Task: estimate the r2SCAN+U+rVV10 result for the (111) surface of Cu2O3 in Fdd2 (remark: may be polar).
Answer: E_surf 1.05 J/m²

Task: estimate the r2SCAN+SOC result for La2AsTe in R-3m.
Answer: formation energy -1.91 eV atom⁻¹

Q: What does DFT-PBEsol give for FePtPdNi in P2/m?
A: The calculated E_gap is 0.00 eV.

Q: What does hybrid DFT (HSE06) give for CoNiAg in I4mm (remark: doubtful: the cell isn't fully relaxed)?
A: The DOS within ~0.2 eV of EF is 0.307 states/eV per atom, the spin polarisation near the Fermi level is -22.48 % and the largest atomic spin magnetic moment is 2.046 μB.

Task: estimate the DFT-PBEsol result for KGaSe2 in I4/mcm.
Answer: directionally averaged hole effective mass (harmonic mean) 0.737 m0, Voigt–Reuss–Hill shear modulus 16.07 GPa, Young's modulus E in the Hill approximation 39.92 GPa, stiffness matrix element C11 43.55 GPa and stiffness matrix element C12 14.65 GPa

Q: What does r2SCAN shifted to the HSE06 gap+SOC give for Bi2Se3 in P21/m?
A: The calculated absorption threshold measured from the band-gap energy is 0.19 eV, the direct absorption onset at α = 10 μm⁻¹ is 1.34 eV, the optical absorption coefficient for vertical transitions at a wavelength of 589 nm is 40 per μm and the ideal solar cell efficiency for a 0.5 μm thick absorber with direct absorption only is 18.7 %.

Q: What does hybrid DFT (HSE06) give for SnPbAuI7 in P1?
A: The calculated E_gap is 1.38 eV.

Q: What does DFT-PBEsol give for Sn3Si5GeC3 in Cm (+1.5% biaxial strain in the (001) plane)?
A: The minimum optical phonon frequency ω_min at the Γ point (imaginary modes negative) is 95.03 1/cm.

Q: What does hybrid DFT (HSE06) give for ordered GaAs0.5Sb0.5(1 0 0) in Pmn21 (10.4 Å film)?
A: The calculated min. direct gap is 1.217 eV.
As measured, bulk GaAs0.5Sb0.5 (alloy, F-43m) has a band gap of 0.81 eV.

Task: estimate the r2SCAN+rVV10 result for C5H11NO2 in P21/c.
Answer: E_hull 80 meV atom⁻¹, cohesive energy per atom 4.34 eV atom⁻¹ and volumetric mass density 1.26 g/cm^3

Task: estimate the DFT (r2SCAN) result for BaBr2·2H2O in C2/c.
Answer: mean Bader basin volume V_Bader of Ba 26.0 Å³, mean Bader basin volume V_Bader of O 16.7 Å³, mean Bader basin volume V_Bader of H 2.3 Å³ and mean Bader basin volume V_Bader of Br 38.0 Å³

Q: What does DFT (r2SCAN) give for SrIn2RuO6 in P-3m1?
A: The total magnetic moment per atom is 0.00 μB/atom.

Task: estimate the DFT (r2SCAN) result for SrLa3SbSe4 in P21/m.
Answer: energy above the lowest-energy combination of other phases 53 meV atom⁻¹, cohesive energy per atom 5.04 eV atom⁻¹ and DOS at the Fermi level 0.04 per eV per atom

Task: estimate the DFT (r2SCAN) result for Y5AgIn4 in P4/mmm.
Answer: formation energy -0.56 eV atom⁻¹

Q: What does DFT (r2SCAN) give for ErPN2 in P21/m (remark: 4f levels left out)?
A: The calculated E_gap is 0.25 eV.

Task: estimate the r2SCAN+U result for MnSiO3 in P21/c.
Answer: effective mass of holes in the b direction 17 m0, hole band mass in a direction inclined at 3° to [001] 24 m0 and valence-band hole effective mass at an angle of 3° to the reciprocal axis a* 34 m0

Q: What does DFT (r2SCAN) give for Ti3Fe2Rh in P4/mmm?
A: The imaginary part of the dielectric constant due to interband transitions at 3 eV is 21 and the imaginary part of the dielectric constant due to interband transitions at 5 eV is 12.

Q: What does DFT (r2SCAN) give for Sc2NiAl in Pmm2?
A: The formation energy is -0.43 eV atom⁻¹.

Q: What does DFT (r2SCAN) give for Ti4VN in Cmc21?
A: The orbital-resolved DOS at EF for Ti 3d (eV⁻¹ per Ti atom) is 0.76, the orbital-resolved DOS at EF for V 3d (eV⁻¹ per V atom) is 0.81 and the orbital-resolved DOS at EF for N 2p (eV⁻¹ per N atom) is 0.042.

Task: estimate the DFT (r2SCAN) result for BaPdAuSn2 in P4/nmm.
Answer: DOS at EF with SOC 0.49 per eV per atom

Q: What does DFT (r2SCAN) give for TaMo6 in C2/m?
A: The calculated E_gap is 0.00 eV.

Q: What does r2SCAN+rVV10 with HSE06 band edges give for PtTeS on PtSSe?
A: The CBM of PtTeS relative to PtSSe is -1.14 eV.

Q: What does DFT (r2SCAN) give for HfAuSi in C2/m?
A: The bare intraband plasma frequency ħω_p is 3.65 eV, the smallest principal Drude plasma energy ħω_p is 3.14 eV, the lowest plasmon energy is 16.52 eV, the percentage of solar radiation absorbed by an opaque slab is 47 %, the VLT (10 nm film) is 21 % and the energy width ΔE of the hyperbolic window is 0.00 eV.

Q: What does r2SCAN+rVV10 give for K2As3 in Fmmm?
A: The dE_g/dP is 19.7 meV/GPa, the calculated V(dE_g/dV) is -0.34 eV and the inverse volume compressibility is 17.1 GPa.